Computed values

Within r2SCAN+U, triclinic iron oxide Fe7O8 (P-1, triclinic) is found to have a total spin moment of 4.00 μB per formula unit.
Ba2CoZnO2Se2 (P3m1) was studied in optB88-vdW+U (remark: not the ground state), where its total spin moment equals 3.00 μB per formula unit.
Ni4Cd2Ga3 (I4/mmm) was studied in DFT (r2SCAN), where its total spin moment equals 0.00 μB per formula unit.
Within DFT-PBEsol, tetragonal Mn-Co-Pd-Cu compound MnCoPd3Cu3 (P-4m2, tetragonal) (remark: another spin order may be lower) is found to have a total spin moment of 6.66 μB per formula unit.
Within DFT (r2SCAN), PdF2-type NiF2 (Pa-3) (remark: other calculations of this phase find no net moment) is found to have a total spin moment of 2.00 μB per formula unit.
tetragonal Ba-Hg compound Ba2Hg (I4/mmm, tetragonal) was studied in vdW-DF3-opt2, where its total spin moment equals 0.00 μB per formula unit.
tetragonal lanthanum platinum oxide La2Pt2O5 (P4_2/m, tetragonal) was studied in DFT (r2SCAN), where its total spin moment equals 0.00 μB per formula unit.
Within DFT (r2SCAN), orthorhombic Sc-Hf-Co compound ScHfCo10 (Pmmm, orthorhombic) is found to have a total spin moment of 15.41 μB per formula unit.
triclinic S4SiTe (P1, triclinic) was studied in r2SCAN+rVV10, where its total spin moment equals 0.00 μB per formula unit.
Mg3Rh2F12 (P-421m) was studied in DFT (r2SCAN), where its total spin moment equals 0.00 μB per formula unit.
Within DFT (r2SCAN), orthorhombic Pd-Co-Pt compound PdCoPt4 (Pmmm, orthorhombic) (remark: another spin order may be lower) is found to have a total spin moment of 3.88 μB per formula unit.
Within DFT (r2SCAN), cubic Y-Cu-Zn compound Y6Cu16Zn7 (Fm-3m, cubic) is found to have a total spin moment of 0.00 μB per formula unit.
triclinic rubidium barium niobium oxide RbBa2Nb3O10 (P1, triclinic) was studied in DFT (r2SCAN), where its total spin moment equals 0.00 μB per formula unit.
rhombohedral V-Au compound VAu3 (R-3m, rhombohedral) was studied in PBEsol+SOC (remark: another spin order may be lower), where its total spin moment equals 3.36 μB per formula unit.
Within DFT (r2SCAN), trigonal Al2Be15C11Si2 (P3m1, trigonal) is found to have a total spin moment of 0.00 μB per formula unit.
Within DFT (r2SCAN), tetragonal CaNi2P2Si (I4/mmm, tetragonal) is found to have a total spin moment of 0.00 μB per formula unit.
Within r2SCAN+rVV10, elpasolite F6K2NaSc (Fm-3m, cubic) is found to have a total spin moment of 0.00 μB per formula unit.
Within PBE+U, orthorhombic barium nickel gallium oxide Ba4Ni2Ga2O9 (Fmmm, orthorhombic) is found to have a total spin moment of 0.00 μB per formula unit.
rhombohedral strontium zinc cobalt oxide Sr3ZnCoO6 (R-3c, rhombohedral) was studied in r2SCAN+U (remark: the magnetic order is undecided), where its total spin moment equals 0.00 μB per formula unit.
Within HSE06+D3, monoclinic silver gold iodide AgAuI4 (P2_1/c, monoclinic) is found to have a total spin moment of 0.00 μB per formula unit.
Within HSE06+D3, orthorhombic ClInSe (Pmmn, orthorhombic) is found to have a total spin moment of 0.00 μB per formula unit.
rhombohedral manganese tin telluride MnSnTe3 (R3, rhombohedral) was studied in DFT-PBEsol (remark: another spin order may be lower), where its total spin moment equals 3.21 μB per formula unit.
Within DFT (r2SCAN), tetragonal Sc-Fe-Zn compound Sc2FeZn (P4/mmm, tetragonal) is found to have a total spin moment of 1.21 μB per formula unit.
orthorhombic FIrO3 (Imma, orthorhombic) was studied in r2SCAN+rVV10 (remark: the magnetic order is undecided), where its total spin moment equals 0.99 μB per formula unit.